Simulation summary

compound & symmetry & method & result \\
\hline
C2N2 & Pbca & r2SCAN meta-GGA & unit cell volume 281.1 Å³; number of atoms in the cell 16 \\
ScSI & R-3m & optB86b-vdW & unit cell volume (hexagonal axes, Z = 6) 489.4 Å³ \\